Interstitial Fe (Feᵢ) in wurtzite ZnS in P6₃mc was studied in r²SCAN, against HSE06's band edges, where its donor transition level below the conduction band minimum equals 0.33 eV and its deepest defect level measured from the nearest band edge equals 1.11 eV.